DFT results

Task: estimate the r2SCAN+U result for Fr2AgCoF6 (Immm).
Answer: m*$_{DOS}$ (electrons) 17 m₀, effective conduction band density of states (300 K) 1.8e+21 cm^-3, energy separation to the next conduction band of the same spin 0.24 eV, m$_h$ 3.5 m₀, hole DOS mass m$_{dh}$ 8.1 m₀ and effective density of states in the valence band at 300 K 5.8e+20 cm^-3

Q: What does r2SCAN+U give for Mg$_{14}$ZnFeO$_{16}$ (No. 47)?
A: The m*$_{DOS}$ (electrons) is 0.39 m₀, the effective conduction band density of states (300 K) is 6.2e+18 cm^-3, the energy separation to the next conduction band of the same spin is 0.15 eV, the hole DOS mass m$_{dh}$ is 18 m₀, the effective density of states in the valence band at 300 K is 2e+21 cm^-3 and the E(VB) − E(VB−1) in the spin channel of the valence-band maximum is 0.59 eV.

Task: estimate the r2SCAN+U result for double perovskite Sr$_2$NiTeO$_6$ (No. 12).
Answer: m*$_{DOS}$ (electrons) 0.41 m₀, effective conduction band density of states (300 K) 6.5e+18 cm^-3, energy separation to the next conduction band of the same spin 0.61 eV, m$_h$ 1.8 m₀, hole DOS mass m$_{dh}$ 3.2 m₀ and effective density of states in the valence band at 300 K 1.4e+20 cm^-3

Task: estimate the r2SCAN+U result for La$_3$VO$_6$ (No. 36).
Answer: m*$_{DOS}$ (electrons) 1.4 m₀, effective conduction band density of states (300 K) 4.2e+19 cm^-3, energy separation to the next conduction band of the same spin 0.35 eV, opposite-spin CB edge relative to the overall CB minimum 0.35 eV, m$_h$ 15 m₀ and hole DOS mass m$_{dh}$ 5.9 m₀

Task: estimate the DFT-r2SCAN result for NpO3 (I4/mcm).
Answer: m*$_{DOS}$ (electrons) 3.6 m₀, effective conduction band density of states (300 K) 1.7e+20 cm^-3, energy separation to the next conduction band of the same spin 0.11 eV and E(VB) − E(VB−1) in the spin channel of the valence-band maximum 0.52 eV

Q: What does DFT-r2SCAN give for MgS (No. 160)?
A: The m*$_{DOS}$ (electrons) is 0.28 m₀, the effective conduction band density of states (300 K) is 3.7e+18 cm^-3, the splitting between the lowest and second-lowest conduction bands is 1.37 eV, the m$_h$ is 1.6 m₀, the hole DOS mass m$_{dh}$ is 2.3 m₀ and the effective density of states in the valence band at 300 K is 8.6e+19 cm^-3.

Q: What does DFT-r2SCAN give for HoMoO4F (#14)?
A: The m*$_{DOS}$ (electrons) is 6.3 m₀, the effective conduction band density of states (300 K) is 3.9e+20 cm^-3, the splitting between the lowest and second-lowest conduction bands is 0.00 eV, the m$_h$ is 3.4 m₀, the hole DOS mass m$_{dh}$ is 4.4 m₀ and the effective density of states in the valence band at 300 K is 2.3e+20 cm^-3.

Q: What does r2SCAN+rVV10 give for Rb3Pb2USe6 (#12)?
A: The m*$_{DOS}$ (electrons) is 10 m₀, the effective conduction band density of states (300 K) is 8.1e+20 cm^-3, the energy separation to the next conduction band of the same spin is 0.00 eV, the m$_h$ is 1.1 m₀, the hole DOS mass m$_{dh}$ is 2.5 m₀ and the effective density of states in the valence band at 300 K is 9.6e+19 cm^-3.